DFT results

We ran r2SCAN+rVV10 on rubidium sodium thallium bromide (Rb2NaTl3Br6) [C2/m, no. 12] and found that its density of states effective mass for electrons is 0.45 m_0, its effective conduction band density of states (300 K) is 7.7e+18 cm^-3, its energy distance from the lowest conduction band to the next is 0.84 eV, its valence-band hole effective mass is 2.6 m_0, its m_h* (DOS) is 3.6 m_0 and its hole effective density of states (Nv) at 300 K is 1.7e+20 cm^-3.

When thallium calcium actinium selenide (TlCa2AcSe4) [P2/m, no. 10] is calculated with r2SCAN+rVV10, the density of states effective mass for electrons is 0.84 m_0, the effective conduction band density of states (300 K) is 1.9e+19 cm^-3, the energy distance from the lowest conduction band to the next is 1.58 eV, the valence-band hole effective mass is 0.65 m_0, the m_h* (DOS) is 1.3 m_0 and the hole effective density of states (Nv) at 300 K is 3.6e+19 cm^-3.